First-principles data

Formula; Space group; Case; Method; PBEsol work of adhesion W_ad with GaN(10−10) [J m-2]; Wetting ratio with the (10−10) surface of GaN calculated using the PBEsol functional
Ca4Ge3Si; Pm; partner: GaN(10-10), face: (2 1 0); PBEsol; 1.83; 1.24